DFT results

[Boltzmann equation in the hybrid HSE06] CuInSeS (space group I212121): share of the lattice thermal conductivity that is tunnelling between modes at 300 K by the Boltzmann equation in HSE06 = 1.92 %, ratio of the lattice thermal conductivity in HSE06 at 300 K in the best direction to that in the worst = 1.06, lattice thermal conductivity in HSE06 at 300 K in the worst direction = 5.46 W/(m K), mean width of the phonons, as a share of their frequency, in HSE06 at 300 K = 2.9 %, mean lattice thermal conductivity at 300 K by the Boltzmann equation in HSE06 = 5.59 W/(m K)